r²SCAN gives Cr3O4(OH)2 (space group Cm) a volume of the conventional unit cell (Z = 2) of 188.8 Å³.